Calculated properties

When CoPd3Te8 (cobalt palladium telluride) (C2/m) is calculated with r2SCAN+rVV10, the N_3d(E_F) of Co in states/(eV·Co atom) is 0.43, the N_4d(E_F) of Pd in states/(eV·Pd atom) is 0.23, the N_5s(E_F) of Te in states/(eV·Te atom) is 0.025 and the N_5p(E_F) of Te in states/(eV·Te atom) is 0.34.
When La2MgN (lanthanum magnesium nitride) (R3m) is calculated with r2SCAN+rVV10, the N_5d(E_F) of La in states/(eV·La atom) is 0.44, the N_4f(E_F) of La in states/(eV·La atom) is 0.061 and the N_2p(E_F) of N in states/(eV·N atom) is 0.080.
We ran r²SCAN on Mg8In3Ga2 (Cmmm) and found that its N_5s(E_F) of In in states/(eV·In atom) is 0.11, its N_5p(E_F) of In in states/(eV·In atom) is 0.52, its N_4s(E_F) of Ga in states/(eV·Ga atom) is 0.035 and its N_4p(E_F) of Ga in states/(eV·Ga atom) is 0.52.
We ran r²SCAN on Sr2Pd3Sn (R-3m) and found that its N_4d(E_F) of Sr in states/(eV·Sr atom) is 0.38, its N_4d(E_F) of Pd in states/(eV·Pd atom) is 0.20, its N_5s(E_F) of Sn in states/(eV·Sn atom) is 0.11 and its N_5p(E_F) of Sn in states/(eV·Sn atom) is 0.29.
When intermetallic IrPdAl2 (P4/mmm) is calculated with r²SCAN, the N_5d(E_F) of Ir in states/(eV·Ir atom) is 0.41, the N_4d(E_F) of Pd in states/(eV·Pd atom) is 0.20 and the N_3p(E_F) of Al in states/(eV·Al atom) is 0.21.
When Ti3PdC (titanium palladium carbide) (C2/m) is calculated with r²SCAN, the N_3d(E_F) of Ti in states/(eV·Ti atom) is 1.00, the N_4d(E_F) of Pd in states/(eV·Pd atom) is 0.31 and the N_2p(E_F) of C in states/(eV·C atom) is 0.074.
When intermetallic Sc4Ni2In5 (P2/m) is calculated with r²SCAN, the N_3d(E_F) of Sc in states/(eV·Sc atom) is 0.74, the N_3d(E_F) of Ni in states/(eV·Ni atom) is 0.28, the N_5s(E_F) of In in states/(eV·In atom) is 0.040 and the N_5p(E_F) of In in states/(eV·In atom) is 0.34.
When intermetallic VCrCo (P4/nmm) is calculated with r²SCAN, the N_3d(E_F) of V in states/(eV·V atom) is 0.72, the N_3d(E_F) of Cr in states/(eV·Cr atom) is 0.33 and the N_3d(E_F) of Co in states/(eV·Co atom) is 0.93.
We ran r²SCAN on Sc3Sb2Se (Immm) and found that its N_3d(E_F) of Sc in states/(eV·Sc atom) is 0.62, its N_5s(E_F) of Sb in states/(eV·Sb atom) is 0.003, its N_5p(E_F) of Sb in states/(eV·Sb atom) is 0.084 and its N_4p(E_F) of Se in states/(eV·Se atom) is 0.043.
We ran r²SCAN on intermetallic YSc2Rh (Pnma) and found that its N_4d(E_F) of Y in states/(eV·Y atom) is 0.96, its N_3d(E_F) of Sc in states/(eV·Sc atom) is 0.96 and its N_4d(E_F) of Rh in states/(eV·Rh atom) is 0.21.
When La3InTe2 (lanthanum indium telluride) (Immm) is calculated with r2SCAN+rVV10, the N_5d(E_F) of La in states/(eV·La atom) is 0.34, the N_4f(E_F) of La in states/(eV·La atom) is 0.058, the N_5s(E_F) of In in states/(eV·In atom) is 0.002, the N_5p(E_F) of In in states/(eV·In atom) is 0.45, the N_5s(E_F) of Te in states/(eV·Te atom) is 0.003 and the N_5p(E_F) of Te in states/(eV·Te atom) is 0.039.
When RbRa4O5 (rubidium radium oxide) (C2/m) is calculated with r²SCAN, the N_6d(E_F) of Ra in states/(eV·Ra atom) is 0.038 and the N_2p(E_F) of O in states/(eV·O atom) is 0.64.
We ran r²SCAN on intermetallic Y11Cu4Al9 (Cmmm) and found that its N_4d(E_F) of Y in states/(eV·Y atom) is 0.87, its N_3d(E_F) of Cu in states/(eV·Cu atom) is 0.11 and its N_3p(E_F) of Al in states/(eV·Al atom) is 0.33.
When intermetallic Ta2MoIr (Fm-3m) is calculated with r²SCAN, the N_5d(E_F) of Ta in states/(eV·Ta atom) is 0.75, the N_4d(E_F) of Mo in states/(eV·Mo atom) is 0.27 and the N_5d(E_F) of Ir in states/(eV·Ir atom) is 0.76.
We ran r2SCAN+rVV10 on Ag3Bi8S13 (silver bismuth sulfide) (C2/m) and found that its N_4d(E_F) of Ag in states/(eV·Ag atom) is 0.010, its N_6s(E_F) of Bi in states/(eV·Bi atom) is 0.005, its N_6p(E_F) of Bi in states/(eV·Bi atom) is 0.27 and its N_3p(E_F) of S in states/(eV·S atom) is 0.045.
When La3Ni3Si2 (lanthanum nickel silicide) (Pnma) is calculated with r²SCAN, the N_5d(E_F) of La in states/(eV·La atom) is 0.77, the N_4f(E_F) of La in states/(eV·La atom) is 0.086, the N_3d(E_F) of Ni in states/(eV·Ni atom) is 0.32 and the N_3p(E_F) of Si in states/(eV·Si atom) is 0.29.
When Ti2V2In (I4/mmm) is calculated with r²SCAN, the N_3d(E_F) of Ti in states/(eV·Ti atom) is 1.08, the N_3d(E_F) of V in states/(eV·V atom) is 0.84, the N_5s(E_F) of In in states/(eV·In atom) is 0.011 and the N_5p(E_F) of In in states/(eV·In atom) is 0.19.
When intermetallic ScHfPdPt (F-43m) is calculated with r²SCAN, the N_3d(E_F) of Sc in states/(eV·Sc atom) is 0.79, the N_5d(E_F) of Hf in states/(eV·Hf atom) is 1.02, the N_4d(E_F) of Pd in states/(eV·Pd atom) is 0.26 and the N_5d(E_F) of Pt in states/(eV·Pt atom) is 0.29.
When intermetallic Ta10Nb (C2/m) is calculated with r²SCAN, the N_5d(E_F) of Ta in states/(eV·Ta atom) is 1.05 and the N_4d(E_F) of Nb in states/(eV·Nb atom) is 1.04.
When intermetallic Ni7Cu4Zn (P-1) is calculated with r²SCAN, the N_3d(E_F) of Ni in states/(eV·Ni atom) is 1.29, the N_3d(E_F) of Cu in states/(eV·Cu atom) is 0.22 and the N_3d(E_F) of Zn in states/(eV·Zn atom) is 0.013.
When PdAg6Au (P-6m2) is calculated with r²SCAN, the N_4d(E_F) of Pd in states/(eV·Pd atom) is 0.18, the N_4d(E_F) of Ag in states/(eV·Ag atom) is 0.037 and the N_5d(E_F) of Au in states/(eV·Au atom) is 0.047.
We ran r²SCAN on intermetallic Ru2AuAl3 (Cmmm) and found that its N_4d(E_F) of Ru in states/(eV·Ru atom) is 0.29, its N_5d(E_F) of Au in states/(eV·Au atom) is 0.052 and its N_3p(E_F) of Al in states/(eV·Al atom) is 0.091.
We ran r²SCAN on Y3Mg3RhCu2 (P-62m) and found that its N_4d(E_F) of Y in states/(eV·Y atom) is 1.55, its N_4d(E_F) of Rh in states/(eV·Rh atom) is 0.45 and its N_3d(E_F) of Cu in states/(eV·Cu atom) is 0.092.
When PdAu3F9 (palladium gold fluoride) (Cc) is calculated with r²SCAN, the N_4d(E_F) of Pd in states/(eV·Pd atom) is 0.16, the N_5d(E_F) of Au in states/(eV·Au atom) is 0.14 and the N_2p(E_F) of F in states/(eV·F atom) is 0.030.